Computed values

- La₂YScSe₆ (P2₁/c, No. 14), temp. 300 K: r2SCAN+rVV10 lattice thermal conductivity 1.4 W/(m K), isotopically pure lattice thermal conductivity 1.4 W/(m K), lattice thermal conductivity in 100 nm grains 1.1 W/(m K), lattice thermal diffusivity 0.94 mm²/s, isochoric heat capacity 1.48 MJ/(m³ K), heat capacity weighted anharmonic linewidth percent of frequency 2.0
- Zr₂Si₂SeS (P4mm, No. 99): r²SCAN shear modulus 75.7 GPa, Young's modulus 185 GPa, Poisson ratio 0.22, density 5.40 g/cm³, hydrostatic bulk modulus 102 GPa, universal anisotropy index 1.5
- Cu₃Zn (Pmmn, No. 59): r²SCAN reflectance (450 nm) 63 %, reflectance (550 nm) 79 %, reflectance (633 nm) 88 %, reflectance (650 nm) 88 %
- CsKPtSe₂ (Imm2, No. 44): r2SCAN+rVV10 shifted to the HSE06 gap refractive index at long wavelengths 2.38, electronic permittivity 5.66, refractive index at 589 nm 2.58, birefringence at long wavelengths 0.617, birefringence at 589 nm 0.832, onset of direct absorption at 1 per μm 2.69 eV
- Y2P4O13 (C2221), holes: HSE06+SOC Seebeck coefficient at 600 K (doping 1e+18 per cm³) 751 μV/K, Seebeck coefficient at 600 K (doping 1e+19 per cm³) 553 μV/K, Seebeck coefficient at 600 K (doping 1e+20 per cm³) 354 μV/K, Seebeck coefficient at 600 K (doping 1e+21 per cm³) 154 μV/K
- BaCa₂I₂Br₄ (C2, No. 5): r2SCAN+D4 mean electronic relative permittivity 3.088, long-wavelength refractive index (mean over directions) 1.757
- Cd4MgSeTe4 (R3m): PET-OMat-S (machine-learned potential) lowest optical phonon at the zone centre (negative if imaginary) 19.93 cm⁻¹, mean lattice thermal conductivity at 300 K 3.882 W/(m K), lattice thermal conductivity across the c axis at 300 K 4.078 W/(m K), mean lattice thermal conductivity at 300 K with a single isotope of each element 3.941 W/(m K)
- IrPt₂Cu (R3̄m, No. 166): r²SCAN mean Bader basin volume (Ir) 14.7 Å³, mean Bader basin volume (Pt) 15.6 Å³, mean Bader basin volume (Cu) 10.9 Å³
- Ba₄LuRe₂O₁₂ (R3̄m, No. 166): r²SCAN nearest neighbours (Re–O) 1.83 Å, nearest neighbours (Lu–O) 2.19 Å, nearest neighbours (Ba–O) 2.81 Å
- WFePt6 (C2/m): r²SCAN site moments (W) 0.03 μB, site moments (Fe) 3.53 μB
- Sc4RuCu (P4/mmm): r²SCAN mean Bader basin volume (Sc) 14.9 Å³, mean Bader basin volume (Ru) 30.6 Å³, mean Bader basin volume (Cu) 29.7 Å³
- In4N2PAs (I-4), +1.5% biaxial strain in the (001) plane: r2SCAN+rVV10 calculated band gap 0.00 eV